Computed values

When Zn3HgS3Te [Pmm2] is calculated with PBEsol, the mean atomic volume is 22.6 Å3/atom.
When La2MgPb [Fm-3m] is calculated with HSE06, the mean atomic volume is 31.3 Å3/atom.
We ran r2SCAN+U on Ca4VF10 [C2/m] and found that its mean atomic volume is 13.0 Å3/atom.
We ran r2SCAN on AgHgF5 [Immm] and found that its mean atomic volume is 16.4 Å3/atom.
When MgScRhPt [F-43m] is calculated with SG4, the mean atomic volume is 15.8 Å3/atom.
We ran PBEsol on Fe2Pd7 [Fmmm] (NM calculation) and found that its mean atomic volume is 13.6 Å3/atom.
We ran r2SCAN+rVV10 on Ba2LaIn2Sb4 [C2/m] and found that its mean atomic volume is 34.8 Å3/atom.
When Y3BiO6 [Cmc2_1] is calculated with r2SCAN+rVV10, the mean atomic volume is 14.3 Å3/atom.
We ran HISS+SOC on Ga8P4As3Sb [P3m1] and found that its mean atomic volume is 21.9 Å3/atom.
When Hf2SiAsTe2 [P-4m2] is calculated with r2SCAN+rVV10, the mean atomic volume is 22.9 Å3/atom.
We ran LDA on CS2 [P4_2/mnm] (at p = 0.5 GPa) and found that its mean atomic volume is 21.7 Å3/atom.
We ran mBEEF on CoMg2In2 [P4/mmm] and found that its mean atomic volume is 22.5 Å3/atom.